Simulation summary

At the revPBE level, tetradymite-type Sb2Te2Se in R-3m (remark: it relaxed far from the starting structure) shows a conventional cell volume (hexagonal axes, 15 atoms) of 661.0 Å³.
At the CHGNet 0.3.0 (machine-learned potential) level, Cs4Ge3S3 in Fmm2 shows a volume of the conventional unit cell of 1465 Å³ and a number of atoms in the cell of 40.